Calculated properties

Task: estimate the r2SCAN+U result for MnNb2O6 in Pbcn.
Answer: vibrational entropy (50 K) 8.1 J/(mol K), vibrational entropy (100 K) 36.0 J/(mol K), vibrational entropy (200 K) 106.2 J/(mol K), vibrational entropy (298 K) 167.4 J/(mol K), vibrational entropy (600 K) 300.6 J/(mol K) and vibrational entropy (1000 K) 409.5 J/(mol K)

Task: estimate the DFT (r2SCAN) result for Pt₂Cu₂P in Ccc2, #37.
Answer: energy above hull 97 meV/atom, cohesive energy 4.77 eV/atom, states at Fermi level 0.33 per eV per atom, unenhanced Sommerfeld coefficient 3.85 mJ/(mol K²), density 13.19 g/cm³ and formation energy with spin-orbit coupling -0.240 eV/atom

Task: estimate the PBEsol+DMFT result for CuTi₂Sb₃ in P4̄m2, #115.
Answer: electronic heat capacity coefficient γ 15.168 mJ/(mol K²)

Task: estimate the PBEsol+DMFT result for Ru₂GaP in P4/mmm, #123.
Answer: electronic heat capacity coefficient γ 2.136 mJ/(mol K²)

Q: What does DFT (r2SCAN) give for Pd₃ZnSb₈ in R3̄, #148?
A: The energy above hull is 64 meV/atom, the cohesive energy is 3.06 eV/atom, the states at Fermi level is 0.48 per eV per atom, the unenhanced Sommerfeld coefficient is 13.7 mJ/(mol K²), the density is 7.96 g/cm³ and the formation energy with spin-orbit coupling is -0.217 eV/atom.

Q: What does DFT (r2SCAN) give for La₁₂Ni₆Sn in Im3̄, #204?
A: The energy above hull is 0.0 meV/atom, the cohesive energy is 4.44 eV/atom, the states at Fermi level is 1.09 per eV per atom, the unenhanced Sommerfeld coefficient is 49.0 mJ/(mol K²), the density is 6.63 g/cm³ and the formation energy with spin-orbit coupling is -0.322 eV/atom.

Q: What does DFT (r2SCAN) give for Nb2RuPd6 in C2/m?
A: The energy above hull is 76 meV/atom, the cohesive energy is 5.18 eV/atom, the states at Fermi level is 0.74 per eV per atom, the unenhanced Sommerfeld coefficient is 15.66 mJ/(mol K²) and the density is 11.22 g/cm³.

Task: estimate the DFT (r2SCAN) result for Ho(TeO3)Cl in Pnma.
Answer: vibrational entropy (50 K) 22.2 J/(mol K), vibrational entropy (100 K) 60.6 J/(mol K), vibrational entropy (200 K) 123.0 J/(mol K), vibrational entropy (298 K) 168.6 J/(mol K), vibrational entropy (600 K) 261.6 J/(mol K) and vibrational entropy (1000 K) 334.8 J/(mol K)

Task: estimate the r2SCAN+rVV10 result for FrAmSe₂ in R3̄m, #166.
Answer: energy above hull 0.0 meV/atom, states at Fermi level 0.66 per eV per atom, unenhanced Sommerfeld coefficient 6.24 mJ/(mol K²), density 7.52 g/cm³ and formation energy with spin-orbit coupling -1.758 eV/atom

Q: What does r2SCAN, quasi-harmonic to first order, at constant pressure, with the electrons' part, if any give for Os15PdSi16 in R3?
A: The heat capacity at constant pressure at 300 K by r2SCAN is 704 J/(mol K).

Q: What does DFT (r2SCAN) give for Mg₂C₃ in Pnnm, #58?
A: The isochoric heat capacity (50 K) is 6.0 J/(mol K), the isochoric heat capacity (100 K) is 26.5 J/(mol K), the isochoric heat capacity (200 K) is 63.5 J/(mol K), the isochoric heat capacity (298 K) is 83.0 J/(mol K), the isochoric heat capacity (600 K) is 107.0 J/(mol K) and the isochoric heat capacity (1000 K) is 116.5 J/(mol K).

Task: estimate the PBEsol+DMFT result for NiPt2Co in P4/mmm.
Answer: electronic heat capacity coefficient γ 78.76 mJ/(mol K²)

Task: estimate the r2SCAN, quasi-harmonic to first order, at constant pressure, with the electrons' part, if any result for Nd₂Co₂In in Cmmm, #65.
Answer: heat capacity at constant pressure at 300 K by r2SCAN 124.0 J/(mol K)

Q: What does DFT (r2SCAN) give for LaSc₅Ag₄ in P4/mmm, #123?
A: The energy above hull is 38 meV/atom, the cohesive energy is 3.74 eV/atom, the states at Fermi level is 0.86 per eV per atom, the unenhanced Sommerfeld coefficient is 20.4 mJ/(mol K²) and the density is 5.97 g/cm³.

Q: What does DFT (r2SCAN) give for TaNbCrRu in F4̄3m, #216?
A: The energy above hull is 59 meV/atom, the cohesive energy is 6.24 eV/atom, the states at Fermi level is 0.32 per eV per atom, the unenhanced Sommerfeld coefficient is 3.04 mJ/(mol K²), the density is 11.66 g/cm³ and the formation energy with spin-orbit coupling is -0.208 eV/atom.

Task: estimate the DFT (r2SCAN) result for NaEuTl₂ in Fm3̄m, #225.
Answer: energy above hull 0.0 meV/atom, cohesive energy 2.22 eV/atom, states at Fermi level 0.56 per eV per atom, unenhanced Sommerfeld coefficient 5.24 mJ/(mol K²), density 8.54 g/cm³ and formation energy with spin-orbit coupling -0.411 eV/atom

Task: estimate the r2SCAN+rVV10 result for K₂MnTe₂ in Ibam, #72.
Answer: isochoric heat capacity (50 K) 64.0 J/(mol K), isochoric heat capacity (100 K) 100.5 J/(mol K), isochoric heat capacity (200 K) 117.5 J/(mol K), isochoric heat capacity (298 K) 121.5 J/(mol K), isochoric heat capacity (600 K) 124.0 J/(mol K) and isochoric heat capacity (1000 K) 124.5 J/(mol K)

Task: estimate the DFT (r2SCAN) result for Bi2Cu5B4O14 in P-1.
Answer: isochoric heat capacity (50 K) 88 J/(mol K), isochoric heat capacity (100 K) 192 J/(mol K), isochoric heat capacity (200 K) 335 J/(mol K), isochoric heat capacity (298 K) 422 J/(mol K), isochoric heat capacity (600 K) 542 J/(mol K) and isochoric heat capacity (1000 K) 590 J/(mol K)

Task: estimate the r2SCAN+rVV10 result for Sr₃TeS₂ in P3̄m1, #164.
Answer: vibrational entropy (50 K) 26.4 J/(mol K), vibrational entropy (100 K) 83.4 J/(mol K), vibrational entropy (200 K) 169.2 J/(mol K), vibrational entropy (298 K) 225.6 J/(mol K), vibrational entropy (600 K) 327.6 J/(mol K) and vibrational entropy (1000 K) 403.8 J/(mol K)

Q: What does DFT (r2SCAN) give for Mg₃RhZn₈ in R3m, #160?
A: The energy above hull is 40 meV/atom, the cohesive energy is 2.08 eV/atom, the states at Fermi level is 0.21 per eV per atom, the unenhanced Sommerfeld coefficient is 5.8 mJ/(mol K²) and the density is 6.43 g/cm³.

Task: estimate the PBEsol+DMFT result for Ta2NbVS8 in Pmm2.
Answer: electronic heat capacity coefficient γ 40.03 mJ/(mol K²)

Q: What does PBEsol+DMFT give for MgZrPdCd in F4̄3m, #216?
A: The electronic heat capacity coefficient γ is 4.340 mJ/(mol K²).

Q: What does DFT (r2SCAN) give for IrZnBi in I4/mmm, #139?
A: The energy above hull is 137 meV/atom, the cohesive energy is 3.67 eV/atom, the states at Fermi level is 0.37 per eV per atom, the unenhanced Sommerfeld coefficient is 2.64 mJ/(mol K²), the density is 13.65 g/cm³ and the formation energy with spin-orbit coupling is 0.032 eV/atom.

Q: What does DFT (r2SCAN) give for Ti₃SnO₈ in P2, #3?
A: The vibrational entropy (50 K) is 6 J/(mol K), the vibrational entropy (100 K) is 34 J/(mol K), the vibrational entropy (200 K) is 114 J/(mol K), the vibrational entropy (298 K) is 192 J/(mol K), the vibrational entropy (600 K) is 368 J/(mol K) and the vibrational entropy (1000 K) is 512 J/(mol K).